Calculated properties

According to DFT (r2SCAN), KMn(SeO4)2 in No. 2 has a mean K Bader volume of 20.1 Å^3, a mean Mn Bader volume of 7.8 Å^3, a mean Se Bader volume of 8.5 Å^3 and a mean O Bader volume of 16.0 Å^3. According to r²SCAN+rVV10, hexagonal antiperovskite Ba3SbN in No. 194 has a mean Ba Bader volume of 29.0 Å^3, a mean Sb Bader volume of 58.3 Å^3 and a mean N Bader volume of 17.4 Å^3. According to r²SCAN+rVV10, PbO (lead monoxide) in No. 42 has a mean Pb Bader volume of 27.7 Å^3 and a mean O Bader volume of 14.0 Å^3. According to r²SCAN+rVV10, K2Na2TeS in No. 99 has a mean K Bader volume of 24.2 Å^3, a mean Na Bader volume of 10.1 Å^3, a mean Te Bader volume of 61.1 Å^3 and a mean S Bader volume of 48.5 Å^3. According to DFT (r2SCAN), LiMoO2(PO4) in Pbcn has a mean Li Bader volume of 3.2 Å^3, a mean Mo Bader volume of 8.9 Å^3, a mean P Bader volume of 2.8 Å^3 and a mean O Bader volume of 16.7 Å^3. According to DFT (r2SCAN), Ba4Sr3 in No. 191 has a mean Ba Bader volume of 62.2 Å^3 and a mean Sr Bader volume of 69.9 Å^3. According to DFT (r2SCAN), Sr3Pd4Sn4 in Immm has a mean Sr Bader volume of 20.4 Å^3, a mean Pd Bader volume of 26.9 Å^3 and a mean Sn Bader volume of 29.1 Å^3. At the DFT (r2SCAN) level, Zr5SnP2 in No. 140 shows a mean Zr Bader volume of 16.9 Å^3, a mean Sn Bader volume of 30.8 Å^3 and a mean P Bader volume of 21.2 Å^3. At the DFT (r2SCAN) level, Li2S5O16 in C2/c shows a mean Li Bader volume of 3.3 Å^3, a mean S Bader volume of 4.1 Å^3 and a mean O Bader volume of 16.7 Å^3. At the DFT (r2SCAN) level, La2Pd9Sb3 in No. 63 shows a mean La Bader volume of 20.7 Å^3, a mean Pd Bader volume of 18.4 Å^3 and a mean Sb Bader volume of 19.7 Å^3. At the r²SCAN+rVV10 level, C10H8N2O4 in No. 15 shows a mean C Bader volume of 8.6 Å^3, a mean H Bader volume of 5.9 Å^3, a mean O Bader volume of 16.3 Å^3 and a mean N Bader volume of 9.0 Å^3. At the DFT (r2SCAN) level, CaFeIrP2 in No. 119 shows a mean Ca Bader volume of 12.5 Å^3, a mean Fe Bader volume of 11.7 Å^3, a mean Ir Bader volume of 19.6 Å^3 and a mean P Bader volume of 17.3 Å^3. According to DFT (r2SCAN), TaCoNi4 in No. 216 has a mean Ta Bader volume of 13.3 Å^3, a mean Co Bader volume of 12.0 Å^3 and a mean Ni Bader volume of 11.2 Å^3. According to r²SCAN+rVV10, RaYbAgSe3 in No. 63 has a mean Ag Bader volume of 20.0 Å^3, a mean Ra Bader volume of 30.4 Å^3, a mean Yb Bader volume of 15.6 Å^3 and a mean Se Bader volume of 32.6 Å^3. According to DFT (r2SCAN), Cs2TiO2S in Cmcm has a mean Cs Bader volume of 33.0 Å^3, a mean Ti Bader volume of 8.3 Å^3, a mean O Bader volume of 16.1 Å^3 and a mean S Bader volume of 32.9 Å^3. At the DFT (r2SCAN) level, LiCuCdF6 in No. 163 shows a mean Li Bader volume of 2.8 Å^3, a mean Cu Bader volume of 7.0 Å^3, a mean Cd Bader volume of 14.2 Å^3 and a mean F Bader volume of 13.5 Å^3.